Calculated properties

[r²SCAN+rVV10] tetragonal La5RhTe4 (P4/nmm, no. 129): area-averaged γ of the equilibrium crystal shape (ECS) = 0.50 J/m2, percentage area of the main crystallographic form in the equilibrium habit = 44 %, flatness of the equilibrium crystal shape = 1.62, equilibrium crystal shape (ECS) elongation = 1, sphericity Ψ of the equilibrium particle shape = 0.79, 5 nm particle formation energy = -1.435 eV/atom